DFT results

We ran r²SCAN on Fe3Al4 (C2/m, #12) and found that its shear modulus is 89.8 GPa, its Young's modulus E is 220 GPa, its Poisson's ratio (μ) is 0.22, its mass density is 4.85 g cm⁻³, its bulk modulus of elasticity is 132 GPa and its universal anisotropy index (5G_V/GR + KV/KR − 6) is 0.21.

We ran PBEsol on La2YMg2 (I4/mmm, #139) and found that its shear modulus is 20 GPa and its Young's modulus E is 51 GPa.